Computed values

We ran r²SCAN and r²SCAN+rVV10 on TaBa3As3O (Pnma, #62) and found that its electronic permittivity is 6.73, its ionic permittivity is 6.61, its refractive index is 2.59, its birefringence is 0.317, its reflectance below the gap is 0.197 and its electronic polarisability is 39.6 Å³ per formula unit.
When the (01-12) surface plane of Sc4Ba3O9 (R-3, #148) (outermost layer BaO, subsurface O, from the bulk band edges) is calculated with r2SCAN, the surface electron affinity is 0.17 eV.